Computed values

Q: What does hybrid DFT (HSE06) give for a F interstitial in α-quartz SiO2 (remark: F_i can rearrange into a lower defect)?
A: The net magnetic moment of the defect with charge 0 is 1 μ_B and the net magnetic moment of the defect with charge -1 is 0 μ_B.

Q: What does DFT (r2SCAN) give for BaSr2F7 (space group No. 12)?
A: The distance to the convex hull is 66 meV atom⁻¹, the atomization energy per atom is 4.92 eV per atom and the mass per unit volume is 4.19 g cm⁻³.

Task: estimate the r2SCAN+rVV10 result for the (110) surface plane of Cs2Pb2O3 (space group No. 199) (remark: may be polar).
Answer: specific surface energy 0.51 J/m²

Q: What does DFT (r2SCAN) give for ZnIn12Bi3 (space group No. 123)?
A: The interband contribution to ε_2 at 0.5 eV is 236, the interband contribution to ε_2 at 0.75 eV is 122, the interband contribution to ε_2 at 1 eV is 72, the interband contribution to ε_2 at 1.25 eV is 54, the interband contribution to ε_2 at 1.5 eV is 35 and the interband contribution to ε_2 at 2 eV is 22.

Task: estimate the r2SCAN shifted to the HSE06 gap result for Y3TaO7 (space group No. 20).
Answer: RI (long-wavelength limit) 1.98, ion-clamped dielectric constant 3.93, real refractive index (589 nm) 2.02, birefringence Δn at long wavelengths 0.048, Δn(589 nm) 0.053 and Abbe no. 41

Q: What does DFT (r2SCAN) give for SrZr2N3 (space group No. 71)?
A: The bulk modulus is 152 GPa.

Task: estimate the MS1 result for LiAlO2 (space group No. 39) (remark: doubtful: it includes the strain energy of another functional's geometry).
Answer: formation energy from the elements -2.77 eV per atom
When LiAlO2 (phase not stated) is measured, the formation enthalpy is -1188.7 kJ/mol (298 K).

Task: estimate the DFT (r2SCAN) result for Ba2In15Sn2 (space group No. 166).
Answer: avg. Bader charge (Ba) 1.27 e, avg. Bader charge (In) -0.14 e and avg. Bader charge (Sn) -0.20 e

Q: What does DFT (r2SCAN) give for V2MoB2 (space group No. 127)?
A: The mean ε2 over 800–2500 nm (interband only, no Drude term) is 44.

Q: What does DFT (r2SCAN) give for the (110) surface of CrIr3 (space group Pm-3m) (ending in half a plane of CrIr over 2 Ir)?
A: The specific surface energy is 3.19 J/m².

Q: What does DFT (r2SCAN) give for the (010) surface of monoclinic Dy2O3 (space group C2/m) (ending in Dy2O3 over Dy2O3, from the bulk band edges) (remark: 4f levels left out)?
A: The E_vac − E_VBM is 5.00 eV.

Task: estimate the PET-OMat-S (machine-learned potential) result for Sc incorporated on the Y sublattice in Mg2YAg (space group No. 63) (1 of 8 replaced).
Answer: energy of substitution 0.36 eV